Simulation summary

- Zn4BiVO8 [C2/m]: PBE+U net moment 0.38 μB/formula unit
- NaSrSb [#194]: r2SCAN+rVV10 net moment 0.00 μB/formula unit
- CrZrN2Cl [F222]: GGA-PBEsol net moment 0.00 μB/formula unit
- Rb2MnSnO3 [#62]: r²SCAN net moment 0.00 μB/formula unit